{"compound": "monoclinic NbFeP", "space_group": "P21/m, #11", "method": "HSE06", "calculated bandgap energy [eV]": 0.00}
{"compound": "cubic Si (100) covered by rhombohedral BaSnF6 (10-10)", "method": "r2SCAN+rVV10", "work per unit area to separate the interface into two free surfaces [J/m²]": 0.46, "d_min (film–substrate) [Å]": 1.78, "interface dipole [eV]": -0.98}
{"compound": "orthorhombic La3Ni", "space_group": "Pnma, #62", "method": "r2SCAN", "V_zz at the Ni nucleus [×10²¹ V/m²]": 5.81, "EFG asymmetry parameter η at the Ni site": 0.21, "absolute value of the nuclear quadrupole coupling constant of nickel [MHz]": 22.8, "highest ν_NQR(Ni) [MHz]": 11.5}
{"compound": "monoclinic Tl2PrScTe4", "space_group": "P2/m, #10", "method": "r2SCAN+rVV10", "remark": "4f levels left out", "hull distance [meV per atom]": 22, "density [g cm⁻³]": 6.79, "E_form (SOC) [eV per atom]": -1.108}